We ran DFT-r2SCAN on orthorhombic YAgF4 in Cmmm and found that its mean Bader basin volume (Ag) is 20.4 Å³, its mean Bader basin volume (Y) is 13.0 Å³ and its mean Bader basin volume (F) is 17.4 Å³.
When BiPtTe in P213 is calculated with PBEsol+SOC, the plasma energy is 3.7 eV, the root mean square Fermi speed is 0.50 ×10⁶ m/s, the coupling weighted logarithmic mean phonon energy is 8.0 meV, the coupling weighted root mean square phonon energy is 10 meV, the lambda times mean square phonon energy is 62 meV² and the phonon energy below which half of lambda lies is 7.4 meV.
We ran r2SCAN+rVV10 on a Cu2SnTe3 (010)/Ca2Ta2O7 (110) stack (remark: this method failed a lab check: work of separation) and found that its work of separation is 0.31 J/m².
When C6H6Cl5NZr in P21/c is calculated with r2SCAN+rVV10, the mean Bader charge (N) is -1.24 e, the mean Bader charge (H) is 0.20 e, the mean Bader charge (Zr) is 2.43 e, the mean Bader charge (C) is 0.06 e and the mean Bader charge (Cl) is -0.55 e.
We ran DFT-r2SCAN on Mn6GaGe in P-6m2 and found that its magnetisation is 0.61 T and its spin polarisation at Fermi level is -32 %.
When monoclinic Nb2P4O15 in P21 is calculated with DFT-r2SCAN, the calculated band gap is 4.1 eV.
When Ta3V2Mo in Cmmm is calculated with DFT-r2SCAN, the states at the Fermi level is 0.84 per eV per atom.
We ran DFT-r2SCAN on hexagonal Sc4Pt2In in P63/mmc and found that its interband ε2 (3 eV) is 9.3 and its interband ε2 (5 eV) is 12.
When hexagonal Hf in P6/mmm (temperature: 600 K) is calculated with DFT-r2SCAN (remark: metallic, and in good metals electrons carry most of the heat; by r2SCAN, their part is 20 W/(m K) at 300 K; the lattice part leaves out scattering by electrons, so may be too high), the lattice thermal conductivity is 4.5 W/(m K), the isotopically pure lattice thermal conductivity is 4.5 W/(m K), the lattice thermal conductivity in 100 nm grains is 3.6 W/(m K), the lattice thermal diffusivity is 2.4 mm²/s, the isochoric heat capacity is 1.87 MJ/(m³ K) and the heat capacity weighted anharmonic linewidth percent of frequency is 2.9.
When GaUI4 in C2/m is calculated with r2SCAN+rVV10, the site moments (U) is 2.83 μB.
When cubic Mn3GaO6 in Ia-3 is calculated with a learned potential, on a structure that the potential relaxed and DFT didn't, the volume by a learned potential, on a structure that it relaxed and DFT didn't is 10.23 Å³ per atom, the formation energy by a learned potential, on a structure that it relaxed and DFT didn't is -2.104 eV per atom and the energy above rivals by a learned potential, on a structure that it relaxed and DFT didn't is -2 meV per atom.
We ran r2SCAN+U on monoclinic GeV2O7 in C2/c and found that its net moment is 0.0 μB per atom.
When orthorhombic HfOsSi in Ima2 is calculated with DFT-r2SCAN, the energy of formation is -0.9 eV per atom.
When C10H6Cl4CuF2N2 in P-1 is calculated with DFT-HSE06, the calculated band gap is 3.4 eV.
We ran a dielectric-dependent hybrid+SOC on the interface of Ag0.5K0.5NbO3 with BaTiO3, strained to Ag0.5K0.5NbO3 (001) (remark: this method failed a lab check: barrier for electrons) and found that its electron barrier from the first layer into the second is 0.419 eV.
When NbCrSi in P-62m is calculated with DFT-r2SCAN, the volume is 15 Å³ per atom.